DFT results

r²SCAN predicts that Na2BSO4F3 (P-1, No. 2) has an energy above the convex hull of 0.0 meV/atom, a cohesive energy of the solid of 4.73 eV atom⁻¹ and a crystallographic density D_x of 2.69 g/cm3.
BEEF-vdW predicts that LiV3O8 (P21/m) (remark: without LO-TO splitting) has a highest Γ-point phonon frequency of 1021 1/cm.
r²SCAN predicts that SrMg2Rh2B (P4/mmm, No. 123) has an average volume per atom of 18.7 Å^3/atom.
r²SCAN gives Mg6GaGe2 (Immm) an interband ε_2 at 0.5 eV of 36, an interband ε_2 at 0.75 eV of 11, an interband ε_2 at 1 eV of 6.1, an interband ε_2 at 1.25 eV of 2.8, an interband ε_2 at 1.5 eV of 1.9 and an interband ε_2 at 2 eV of 2.4.
HSE06+SOC gives n-type conduction in Ba2MgAsP (Cmc2_1, No. 36) a (S²σ/τ)_max at room temperature of 4.2 ×10¹⁰ W/(m K² s), a (S²σ/τ)_max at T = 600 K of 14 ×10¹⁰ W/(m K² s) and a (S²σ/τ)_max at T = 900 K of 27 ×10¹⁰ W/(m K² s).
r²SCAN gives HoHP4O12 (P2_1/c, No. 14) a principal component of the electric field gradient at the hydrogen site of 2.64 ×10²¹ V/m², a H-site field-gradient asymmetry parameter of 0.15, a magnitude of the H quadrupole coupling constant of 0.182 MHz and a position of the highest-frequency peak in the hydrogen NQR spectrum of 0.144 MHz.
r²SCAN+rVV10 predicts that HgGa2Cl8 (C2/m) has a Hg 5d PDOS per atom integrated over occupied states of 10, a normalized first moment of the occupied Hg 5d projected density of states about the VBM of -5.06 eV, a Ga 4s PDOS per atom integrated over occupied states of 0.9, a normalized first moment of the occupied Ga 4s projected density of states about the VBM of -7.74 eV, a Ga 4p PDOS per atom integrated over occupied states of 1.5 and a Cl 3p PDOS per atom integrated over occupied states of 5.4.
HSE gives a native indium interstitial (In_{i}) in In2TiO5 (Pnma, No. 62) a (+/3+) CTL above the VBM of 3.50 eV and a (+/3+) CTL below the CBM of 0.19 eV.
r²SCAN predicts that Sc5C2 (R-3m, No. 166) has an average volume per atom of 18.8 Å^3/atom.
r²SCAN predicts that Y2Ni3Al (P6_3/mmc, No. 194) has an average QTAIM atomic volume of Y of 15.0 Å^3, an average QTAIM atomic volume of Ni of 18.4 Å^3 and an average QTAIM atomic volume of Al of 11.8 Å^3.
r²SCAN predicts that ZrNb2Pt (Ama2, No. 40) has an average volume per atom of 18.1 Å^3/atom.
AM05 gives Ca2AlVO6 (Fm-3m, No. 225) an average volume per atom of 10.3 Å^3/atom.
r²SCAN predicts that the (100) surface of LaHoTi2O5S2 (I4mm) has a surface energy γ of 1.03 J/m^2.
r²SCAN+SOC predicts that electrons in Li3Sc(BO3)2 (P21/c) has an absolute Seebeck coefficient S(T = 600 K) at doping level N = 1e+18 cm⁻³ of -745 uV/K, an absolute Seebeck coefficient S(T = 600 K) at doping level N = 1e+19 cm⁻³ of -547 uV/K, an absolute Seebeck coefficient S(T = 600 K) at doping level N = 1e+20 cm⁻³ of -350 uV/K and an absolute Seebeck coefficient S(T = 600 K) at doping level N = 1e+21 cm⁻³ of -163 uV/K.
r²SCAN gives ThRh2Si2 (I4/mmm) a principal component of the electric field gradient at the thorium site of -11.6 ×10²¹ V/m², a Th-site field-gradient asymmetry parameter of 0.00, a magnitude of the Th quadrupole coupling constant of 869 MHz, a position of the highest-frequency peak in the thorium NQR spectrum of 261 MHz, a principal component of the electric field gradient at the rhodium site of -2.87 ×10²¹ V/m² and a Rh-site field-gradient asymmetry parameter of 0.00.
MACE-MPA-0 (machine-learned potential) predicts that Al2Hf2O7 (C2/m, No. 12) has a lowest optical-branch frequency at the BZ center (negative for an imaginary mode) of -42.75 1/cm.
r²SCAN gives GeB4O7 (Pmn21) a bandgap pressure coefficient α_P of -1.2 meV/GPa, a theoretical band gap volume deformation potential of 0.17 eV, a theoretical dE_g^dir/d ln V of -1.23 eV and a bulk modulus −V(∂P/∂V) of 139 GPa.
r²SCAN+U gives CoSbF5 (C2/c, No. 15) an average partial charge on cobalt by Bader partitioning of 1.57 e, an average partial charge on antimony by Bader partitioning of 2.26 e and an average partial charge on fluorine by Bader partitioning of -0.77 e.
r²SCAN predicts that La2Pt5Cu5 (Pmmm, No. 47) has an average volume per atom of 16.9 Å^3/atom.
r²SCAN predicts that LaPd2Au3 (P6/mmm, No. 191) has a minimum Au–Au interatomic distance of 2.74 Å, a closest Pd–Au contact distance of 2.78 Å and a closest La–Pd contact distance of 3.17 Å.
GGA-PBEsol predicts that K2PbSn2Se4 (010) (C2/m, No. 12) (slab thickness = 4.2 Å) has a surface electron affinity of 3.57 eV.
r²SCAN gives Ni2PtCu5 (I4/mmm, No. 139) a CIELAB lightness L* of 83, an a* value of 1, a CIELAB yellow-blue coordinate b* of 4 and a CIELAB chroma of 4.
r²SCAN gives LiPuRuRh (F-43m) a DOS(E_F) of 0.86 per eV per atom.
r²SCAN+U predicts that K6NiSi2O8 (P-1, No. 2) has a CBM effective mass of 4.50 m₀.